r2SCAN+rVV10 predicts that C8H10Cl2N6Zn [C2/c, #15] has a main component V_zz of the EFG tensor at Zn of 2.90 ×10²¹ V/m², an EFG asymmetry (Zn) of 0.55, a magnitude of the Zn quadrupole coupling constant of 8.57 MHz, a position of the highest-frequency peak in the zinc NQR spectrum of 2.44 MHz, a main component V_zz of the EFG tensor at Cl of 11.0 ×10²¹ V/m² and an EFG asymmetry (Cl) of 0.12.
r2SCAN gives PbGe(BO3)2 [R-3, #148] a conduction-band effective mass of 0.62 mₑ.